Simulation summary

| Compound | Symmetry | Theory | Average Bader volume of Ag [Å³] | Average Bader volume of Te [Å³] | Average Bader volume of Se [Å³] |
|---|---|---|---|---|---|
| Ag7Te2Se2 | #8 | r2SCAN | 21.1 | 32.1 | 26.6 |